Computed values

SrCdSbBr (space group R-3m, rhombohedral); r2SCAN+rVV10; electron effective mass: 0.13 mₑ
K6OSe2 (space group P-3m1, trigonal); GGA-PBEsol; electron effective mass: 0.29 mₑ
InSc2Al4N7 (space group R3m), +1% biaxial strain in the (0001) plane; GGA-PBEsol; electron effective mass: 0.35 mₑ
Ca6S5Te (space group C2/m, monoclinic); r²SCAN (remark: doubtful); electron effective mass: 0.42 mₑ
InAl2P3 (space group C2/m, monoclinic), 1.5 GPa; SCAN (remark: doubtful); electron effective mass: 0.24 mₑ
Pb4SSeTe2 (space group P3m1); TM (remark: doubtful); electron effective mass: 0.58 mₑ
Be4ZnSe5 (space group R3m, rhombohedral); TASK; electron effective mass: 0.35 mₑ
NH4VO3 (space group Pbcm, orthorhombic); r2SCAN+rVV10; electron effective mass: 4.30 mₑ
gallium arsenate (GaAsO4) (space group I-4, tetragonal); GGA-PBEsol; electron effective mass: 0.52 mₑ
TaBr2F2 (space group Immm, orthorhombic); r2SCAN+rVV10; electron effective mass: 4.10 mₑ
C30H30ClNO6S (space group P1); r2SCAN+rVV10; electron effective mass: 15.00 mₑ
Cs2TlVOF5 (space group I4mm); r2SCAN+U; electron effective mass: 14.00 mₑ
H2SeO4 (space group P212121, orthorhombic); r2SCAN+rVV10; electron effective mass: 0.63 mₑ
Sr6Ca2N4Se (space group R3m, rhombohedral); r²SCAN; electron effective mass: 1.29 mₑ
Rb2MnHCl6 (space group I4/mmm); r2SCAN+U+rVV10; electron effective mass: 2.00 mₑ
In3Ga2N5 (space group R3m, rhombohedral); HSE; electron effective mass: 0.10 mₑ